formula  symmetry  functional  spin magnetization μ₀M [T]
tetragonal FeCaB  P4/nmm  r²SCAN + SOC  0.22
orthorhombic NiCoCr$_2$  Pmmm  r²SCAN + SOC  0.31
K4Mg3VF12  Im-3m  r²SCAN + SOC  0.13
tetragonal Pd$_5$Ni  P4/mmm  r²SCAN + SOC  0.37